DFT results

r2SCAN gives MgRuSbO6 (P42nm) (at 600 K) a 50% quantile of the κL-weighted phonon frequency distribution for a 100 nm grain size of 102 1/cm and a 90% quantile of the κL-weighted phonon frequency distribution for a 100 nm grain size of 254 1/cm. r2SCAN, at 300 K with vibrations predicts that MnNi4 (Cmmm) has a V(300 K) from r2SCAN with phonon contributions of 11.18 A^3/atom. r2SCAN+rVV10 gives Rb2KCdCl5 (Immm) a calculated band gap of 4.17 eV. PBEsol predicts that Pt2Te (P63/mmc) (uniaxially strained by +4.5% along [1-100]) has a lowest optical-branch frequency at the BZ center (negative for an imaginary mode) of 51.57 1/cm.